Crystal	Space group	Theory	Result
Co2AuAl3	P4/mmm	r2SCAN	plasma energy 5.83 eV; root mean square (RMS) electron velocity on the Fermi surface 8.20 ×10⁵ m/s; interconnect figure of merit ρλ 12.7 ×10⁻¹⁶ Ω m²; minimum plasma energy ħω_p 4.87 eV; largest principal plasma frequency 6.26 eV; figure of merit ρλ along the optimal transport axis 11.1 ×10⁻¹⁶ Ω m²
SrHoCuFeO5	P4mm	r2SCAN+U	volume 12.3 Å³ per atom
CuAmSe₂	P3m1, no. 156	r2SCAN	electric field gradient Vzz at Cu -1.28 ×10²¹ V/m²; EFG asymmetry parameter η at the Cu site 0.00; absolute value of eQV_zz/h at the copper nucleus 6.79 MHz; highest Cu NQR frequency 3.39 MHz
Fe₅Co₃	Im3̄m, no. 229	r2SCAN + SOC	orbital magnetic moment of cobalt with spins along the a axis 0.060 μB